According to r²SCAN, Hf2AuZn (No. 123) has an average net Bader charge per Hf atom of 1.26 e, an average net Bader charge per Au atom of -1.85 e and an average net Bader charge per Zn atom of -0.67 e.

At the r²SCAN level, Cu2CoGeSe4 (No. 121) shows an average net Bader charge per Cu atom of 0.43 e, an average net Bader charge per Co atom of 0.77 e, an average net Bader charge per Ge atom of 0.94 e and an average net Bader charge per Se atom of -0.64 e.

At the r2SCAN+rVV10 level, Rb2CaI2Br2 (No. 139) shows an average net Bader charge per Rb atom of 0.86 e, an average net Bader charge per Ca atom of 1.53 e, an average net Bader charge per I atom of -0.81 e and an average net Bader charge per Br atom of -0.82 e.

At the r2SCAN+rVV10 level, CsAcMnSe3 (Cmcm) shows an average net Bader charge per Cs atom of 0.81 e, an average net Bader charge per Mn atom of 1.03 e, an average net Bader charge per Ac atom of 1.99 e and an average net Bader charge per Se atom of -1.28 e.

At the r2SCAN+U level, La3GdCu2O8 (No. 99) shows an average net Bader charge per La atom of 2.11 e, an average net Bader charge per Gd atom of 2.14 e, an average net Bader charge per Cu atom of 1.04 e and an average net Bader charge per O atom of -1.32 e.

According to r2SCAN+U, CsNpV2O8 (No. 12) has an average net Bader charge per Cs atom of 0.92 e, an average net Bader charge per Np atom of 2.85 e, an average net Bader charge per V atom of 2.28 e and an average net Bader charge per O atom of -1.04 e.

At the r2SCAN+U level, VP4O12 (C2/c) shows an average net Bader charge per V atom of 2.34 e, an average net Bader charge per P atom of 3.87 e and an average net Bader charge per O atom of -1.48 e.

At the r2SCAN+rVV10 level, Rb2Sn2SeS2 (No. 12) shows an average net Bader charge per Rb atom of 0.80 e, an average net Bader charge per Sn atom of 0.85 e, an average net Bader charge per Se atom of -1.05 e and an average net Bader charge per S atom of -1.12 e.

According to r2SCAN+rVV10, Rb4La3PuSe8 (R-3m) has an average net Bader charge per Rb atom of 0.79 e, an average net Bader charge per La atom of 1.86 e, an average net Bader charge per Pu atom of 1.76 e and an average net Bader charge per Se atom of -1.31 e.

At the r2SCAN+U+rVV10 level, HgWCl6 (C2/m) shows an average net Bader charge per Hg atom of 0.83 e, an average net Bader charge per W atom of 2.15 e and an average net Bader charge per Cl atom of -0.50 e.

According to r2SCAN+rVV10, Zn2TeSe (R3m) has an average net Bader charge per Zn atom of 0.71 e, an average net Bader charge per Te atom of -0.59 e and an average net Bader charge per Se atom of -0.82 e.

According to r2SCAN+rVV10, Ho2YbSe4 (No. 62) has an average net Bader charge per Ho atom of 1.87 e, an average net Bader charge per Yb atom of 1.56 e and an average net Bader charge per Se atom of -1.33 e.